First-principles data

Calculations on Y2CoPdAl4 (space group No. 38) with r2SCAN meta-GGA yield a mean Bader charge on yttrium atoms of 1.62 e, a mean Bader charge on cobalt atoms of -3.31 e, a mean Bader charge on palladium atoms of -3.27 e and a mean Bader charge on aluminum atoms of 0.84 e.
With r2SCAN meta-GGA, we obtain for YPdAs (space group No. 186) an intensity reflection coefficient at 450 nm of 52 %, an intensity reflection coefficient at 550 nm of 55 %, an intensity reflection coefficient at 633 nm of 56 % and an intensity reflection coefficient at 650 nm of 56 %.
Calculations on AgPb2Cl6 (space group P42/mnm) with r2SCAN+rVV10 yield a d_NN(Ag–Cl) of 2.60 Å and a d_NN(Pb–Cl) of 2.80 Å.
With r2SCAN meta-GGA, we obtain for DyAsSe (space group No. 62) (remark: metallic, and in good metals electrons carry most of the heat) a Pugh's ratio B/G of 1.50, a speed of sound (longitudinal) of 4.42 km s⁻¹, a shear-wave speed c_s of 2.63 km s⁻¹, an average sound velocity of 2.91 km s⁻¹, a Debye temperature (Θ_D) of 308 K and a lower limit of lattice thermal conductivity of 0.68 W/m-K.
With r2SCAN+U, we obtain for MnPtAsO6 (space group C2/c) (at 600 K) a κ_L,a of 7.5 W/m-K, a lattice contribution to the b-axis thermal conductivity of 7.3 W/m-K and a phonon thermal conductivity parallel to c of 2.8 W/m-K.
With r2SCAN meta-GGA, we obtain for LaZn3Ge (space group No. 63) an unscreened free-carrier plasma energy ħω_p of 4.57 eV, a smallest eigenvalue of the unscreened plasma frequency tensor of 4.17 eV, a first (lowest) plasmon energy of 13.55 eV, a solar-weighted absorptance of an optically thick sample of 43 %, a visible light transmission (VLT) through a 10 nm film of 22 % and a hyperbolic window width of 0.00 eV.
Calculations on Ni2TiSiO6 (space group No. 33) with r2SCAN+U yield an enthalpy of formation of -2.39 eV per atom.
Calculations on negative charge carriers (e⁻) in In4P6N12S (space group No. 8) with HSE06+SOC yield a Seebeck coefficient at 900 K and a carrier concentration of 1e+18 cm⁻³ of -738 μV/K, a Seebeck coefficient at 900 K and a carrier concentration of 1e+19 cm⁻³ of -542 μV/K, a Seebeck coefficient at 900 K and a carrier concentration of 1e+20 cm⁻³ of -346 μV/K and a Seebeck coefficient at 900 K and a carrier concentration of 1e+21 cm⁻³ of -157 μV/K.
Calculations on TmIr3B2 (space group No. 191) with r2SCAN meta-GGA yield an asymmetry parameter of the electric field gradient at B of 0.00.
Calculations on BaMnFeF7 (space group No. 9) with r2SCAN+U yield an energy above hull (E_hull) of 14 meV atom⁻¹ and a density of 4.69 g cm⁻³.
With r2SCAN+rVV10, we obtain for Ba2Mg(BO3)2 (space group No. 166) an elastic shear modulus of 31 GPa and a Young's modulus (Y) of 85 GPa.
With PET-MAD-S 1.6 (machine-learned potential), we obtain for Cs2WCl4I2 (space group I4/mmm) an enthalpy of formation of -1.41 eV per atom.
With r2SCAN+U, we obtain for MgNi2IrO6 (space group R3) a C15 of -5.2 GPa.
With r2SCAN+rVV10, we obtain for CrB-type TaB(010)/cubic NbRuSb(110) (remark: this method failed a lab check: work of separation) a work of separation W_sep of 4.22 J m⁻².
With r2SCAN+SOC, we obtain for negative charge carriers (e⁻) in YAgTe2 (space group No. 113) (remark: The undoped crystal's own electrons and holes change the coefficient by 10 μV/K or more up to 10¹⁸ per cm³ at 900 K, and the second set's often at heavier doping and lower temperature too. Those values hang on the gap, and on giving electrons and holes the same relaxation time. r2SCAN usually makes a gap too narrow. HSE06 gives these bands a gap of 1.38 eV) a (S²σ/τ)_max at T = 300 K subject to abs(S) ≥ 100 μV/K of 9.0 ×10¹⁰ W/(m K² s).
Calculations on Ba2GeSbAs (space group No. 11) with r2SCAN+rVV10 yield an enthalpy of formation of -0.98 eV per atom.